Calculated properties

wurtzite-stannite CZSiS was studied in DD-RSH-CAM with spin-orbit coupling, where its calculated band gap equals 3.30 eV. In the lab, it shows a band gap of 3.25 eV (orthorhombic, wurtzite-derived).